crystal, symmetry, theory, electric field gradient V_zz at La [×10²¹ V/m²], La-site field-gradient asymmetry parameter, magnitude of the La quadrupole coupling constant [MHz], La NQR frequency ν_NQR (highest line) [MHz], electric field gradient V_zz at Al [×10²¹ V/m²], Al-site field-gradient asymmetry parameter
La-Cu-Al compound LaCu3Al2, "Cmmm, No. 65", r²SCAN, 1.86, 0.60, 9.28, 1.91, 0.48, 0.63